With r2SCAN, we obtain for the V-Rh compound V3Rh (space group No. 223) a volume of the conventional unit cell (8 atoms) of 106.9 Å³ and a volume per atom of 13.37 Å³.

With vdW-DF2, we obtain for NbVW (space group P4/nmm) a volume of the conventional unit cell of 100.7 Å³, a number of atoms in the cell of 6 and a volume per atom of 16.78 Å³.

Calculations on the lanthanum scandium phosphide LaScP2 (space group No. 123) with r2SCAN yield a volume of the conventional unit cell (4 atoms) of 95.12 Å³.

With r2SCAN+D3(BJ), we obtain for Al2Ga6Te3Se3S2 (space group Pm) a unit-cell volume of 416.7 Å³ and a number of atoms in the cell of 16.